r2SCAN meta-GGA run on NbC (space group P-6m2) finished: unit cell volume = 23.18 Å³, number of atoms in the cell = 2, volume per atom = 11.59 Å³
PET-OMAD-S (machine-learned potential) run on CaLaY2Te4 (space group P2/m, No. 10) finished: unit cell volume = 237.3 Å³, number of formula units Z = 1
r2SCAN+U run on Mn3O4 (space group Cmcm, No. 63) finished: unit cell volume (28 atoms) = 281.7 Å³
r2SCAN meta-GGA run on YPt2In7 (space group I4/mmm, No. 139) finished: unit cell volume = 457.0 Å³, number of formula units Z = 2